Simulation summary

DFT-PBEsol gives AgSbTe2 (space group R-3m) a cell volume V (hexagonal axes) of 323.5 Å³ and a number of atoms in the cell of 12. r²SCAN+rVV10 predicts that Sn2FeZr4Hf2 (space group Amm2, No. 38) has a unit cell volume (Z = 2) of 376.3 Å³. PBE+D3(BJ) gives MgSn7O8 (space group I4mm) a cell volume (Z = 2) of 556.1 Å³. rMS-RPBEl predicts that Au2BaP4 (space group I4/mmm, No. 139) has a cell volume V (Z = 2) of 303.7 Å³. DFT-r2SCAN gives CdPb2Se3 (space group Immm, No. 71) a unit cell volume of 327.8 Å³ and a number of formula units Z of 2. MACE-MPA-0 (machine-learned potential) predicts that Rb2TeBrCl5 (space group I4mm, No. 107) has a cell volume of 616.2 Å³ and a number of atoms in the cell of 18. r²SCAN+rVV10 predicts that PbMgCa (space group Pnma, No. 62) has a volume of the unit cell (Z = 4) of 328.7 Å³ and a volume per atom of 27.39 Å³. PET-OMat-S (machine-learned potential) predicts that TiZrAs2 (space group R3m, No. 160) has a volume of the unit cell (hexagonal axes, 12 atoms) of 229.5 Å³ and a volume per atom of 19.12 Å³. DFT-HSE06 gives Zn6CuV (space group P4/mmm, No. 123) a volume of the conventional unit cell of 111.3 Å³ and a number of atoms in the cell of 8. r²SCAN+SOC predicts that YSc2In3 (space group P4/mmm) has a volume of the conventional unit cell (6 atoms) of 141.9 Å³ and a volume per atom of 23.65 Å³. DFT-r2SCAN gives Ni5Mo (space group P-62m, No. 189) a unit cell volume (Z = 1) of 67.05 Å³ and a volume per atom of 11.17 Å³. AM05 predicts that Sn5C4Ge (space group R3m) has a cell volume V (hexagonal axes) of 557.1 Å³ and a number of formula units Z of 3. DFT-r2SCAN predicts that RuW3Ta4 (space group Pmmm, No. 47) has a volume of the conventional unit cell of 132.1 Å³ and a number of formula units Z of 1. MACE-MPA-0 (machine-learned potential) gives Rh5Mn (space group Cmmm, No. 65) a volume of the conventional unit cell of 168.7 Å³, a number of atoms in the cell of 12 and a volume per atom of 14.06 Å³. r²SCAN+SOC gives Zn4LaMg2 (space group I4/mmm, No. 139) a cell volume V of 270.9 Å³, a number of formula units Z of 2 and a volume per atom of 19.35 Å³. GFN1-xTB (tight binding) predicts that MoNb3S5Se3 (space group Cm, No. 8) (remark: doubtful: it relaxed to a cell whose proportions differ from the given one's by over 8%) has a unit cell volume (24 atoms) of 417.8 Å³.